Simulation summary

compound, space group, method, remark, result
SrNi₂Si₂, "I4/mmm, no. 139", MACE-MPA-0 (machine-learned potential), -, unit cell volume 169.4 Å³; number of atoms in the cell 10; volume per atom 16.94 Å³
RuAuBi₂O₆, "R3, no. 146", HSEsol, doubtful, cell volume V (hexagonal axes) 415.2 Å³; number of atoms in the cell 30
MgCd₃S₄, "Pm3̄m, no. 221", PBE, -, volume of the unit cell 161.7 Å³; number of atoms in the cell 8
B1 rubidium bromide, -, vdW-DF-cx, -, unit cell volume 327.4 Å³; number of atoms in the cell 8
Na2HgSiSSe3, Cm, r2SCAN, -, volume of the unit cell (16 atoms) 401.9 Å³; volume per atom 25.12 Å³
Mg₃CaO₄, "Pmmm, no. 47", HSE06, -, volume of the unit cell 84.04 Å³; number of atoms in the cell 8
Y₂Pb, "P4/nmm, no. 129", PBEsol, -, conventional cell volume 171.8 Å³; number of formula units Z 2
InGaAl2O6, R3, PBE+D3(BJ), -, cell volume (hexagonal axes) 300.4 Å³; number of formula units Z 3; volume per atom 10.01 Å³
NaCaAs, "F4̄3m, no. 216", SCAN, -, unit cell volume (12 atoms) 330.5 Å³; volume per atom 27.54 Å³
SrZnPtO₄, "P2/m, no. 10", r2SCAN+D3(BJ), -, unit cell volume (Z = 1) 95.48 Å³
ZrNbN₂, "P4/mmm, no. 123", MACE-MPA-0 (machine-learned potential), -, unit-cell volume 46.55 Å³; number of atoms in the cell 4
Ag₁₂Al₅Sn, "P6̄2m, no. 189", r2SCAN, -, cell volume (Z = 1) 307.2 Å³
Ge₄SnO₅, "I4, no. 79", PBEsol, -, unit cell volume (20 atoms) 284.7 Å³; volume per atom 14.23 Å³
MgCdHg2S4, I-42m, HSE06, -, conventional cell volume 400.4 Å³; number of formula units Z 2
CaGa2S4, I422, r2SCAN, -, unit-cell volume (Z = 2) 310.1 Å³
PaCF, "C2/m, no. 12", r2SCAN, -, volume of the conventional unit cell 170.8 Å³; number of atoms in the cell 12